DFT results

## rock-salt NiO(100) on top of orthorhombic Sr3As4(110)
r2SCAN+rVV10 results
work of separation: 0.86 J/m²
shortest distance across: 2.50 Å
interface dipole: 0.35 eV